First-principles data

TbCuAs2 in #129 by r²SCAN → copper electric field gradient (Vzz) 0.95 ×10²¹ V/m², ηQ(Cu) 0.00, magnitude of the Cu quadrupole coupling constant 5.05 MHz, highest Cu NQR frequency 2.53 MHz
ordered Ga0.6Al0.4As in #5, (10-2) surface plane by r²SCAN → surface energy γ 0.8 J m-2
MnRh2Al4 in P4/mmm by r²SCAN → E_form -0.8 eV/atom
Ti2PSe2, freestanding sheet, two layers, parallel, Se over P by LDA → WF 5.6 eV
Ba2Ti6O11N2 in Cm, holes by HSE06 with spin–orbit coupling → Seebeck coefficient at 900 K and a carrier concentration of 1e+18 cm⁻³ 756 uV/K, Seebeck coefficient at 900 K and a carrier concentration of 1e+19 cm⁻³ 558 uV/K, Seebeck coefficient at 900 K and a carrier concentration of 1e+20 cm⁻³ 359 uV/K, Seebeck coefficient at 900 K and a carrier concentration of 1e+21 cm⁻³ 157 uV/K
Ca4LaY3Se8 in #166 by r2SCAN+rVV10 → unscreened Drude plasma frequency ħω_p 4.17 eV, unscreened plasma energy (minimum over polarisation directions) 3.43 eV, lowest plasmon energy 1.95 eV, transparency window width above the plasmon energy 0.00 eV, percentage of solar radiation absorbed by an opaque slab 56 %, luminous transmittance of a 10 nm thick film 85 %
HSbTe2 in C2/m by ωB97X → computed E_gap 4.8 eV
Ba2Ag2Au3 in #63 by r²SCAN → L* value 78, color coordinate a* -2, CIELAB b* 9, C* value in CIELAB color space 9
Zn2GeSiN4 in #82 by r²SCAN → centre wavenumber of the strongest Raman band 635 1/cm, area fraction of the most intense Raman line in per cent 63, absolute Raman efficiency of the dominant peak 140 ×10⁻⁹ per cm per sr, summed Raman efficiency ΣS_i (all peaks) 220 ×10⁻⁹ per cm per sr, average electronic dielectric constant 5.17
Cr15Ta16O84(SeO4) in #160 by r2SCAN+rVV10 → atomic volume 14 Å³/atom
Zr4Sb3 in #220 by r²SCAN → ε″ (interband, 3 eV) 12, ε″ (interband, 5 eV) 10
PdPt3Sb8 in #148 by r²SCAN → average Bader volume per Pd atom 19.8 Å3, average Bader volume per Pt atom 22.9 Å3, average Bader volume per Sb atom 23.4 Å3